DFT results

crystal & space group & theory & remark & formation energy [eV/atom] \\
\hline
MnMoSi & P$\bar{6}$2m & DFT-r2SCAN & - & -0.4 \\
Ag$_2$Mg$_3$Sc$_4$ & C2/m & DFT-r2SCAN & - & 0.0 \\
MgLiBN$_2$ & I$\bar{4}$m2 & DFT (LDA) & - & -1.2 \\
CeAu4Zn2 & I4/mmm & DFT-r2SCAN & - & -0.5 \\
TiWNbC$_3$ & P3m1 & PET-MAD-S 1.6 (machine-learned potential) & - & -0.1 \\
Sn$_2$AuFe & P$\bar{3}$m1 & DFT-r2SCAN & - & 0.0 \\
CuRh$_3$ & C2/m & DFT-r2SCAN & - & 0.0 \\
In$_4$N$_3$P & Cm & PBEsol+D3 & doubtful: it includes the strain energy of another functional's geometry & -0.1 \\